Calculated properties

SrF (space group P4/nmm) by r2SCAN+rVV10 -> mean net atomic charge of Sr from Bader analysis 0.91 e, mean net atomic charge of F from Bader analysis -0.90 e
triclinic Ag2AlAsS4 (space group P1, #1), +2.4% biaxial strain in (001), no Poisson relaxation by PBEsol (remark: without LO-TO splitting) -> top zone-centre optical mode 448 1/cm
monoclinic Ag6AlZn3 (space group P21/m, #11) by r2SCAN -> resistivity–mean free path product along the worst axis 15.5 ×10⁻¹⁶ Ω m²
orthorhombic ordered Cd0.5Zn0.5Sb (space group P212121, #19), temperature: 300 by r2SCAN+rVV10 -> maximum directional lattice thermal conductivity at 300 K from the Boltzmann transport equation with r2SCAN 1.23 W/m-K, average lattice thermal conductivity κL at 300 K without isotope scattering (Boltzmann transport equation, r2SCAN) 1.13 W/m-K, τ_4ph⁻¹/τ_tot⁻¹ for heat-carrying modes (r2SCAN-BTE, T = 300 K) 11.0 %, thermal-conductivity-weighted median phonon mean free path at 300 K from r2SCAN BTE calculations 76.9 nm, κL along a at 300 K (BTE, r2SCAN) 0.98 W/m-K, κ_lat,b (300 K, BTE, r2SCAN) 1.16 W/m-K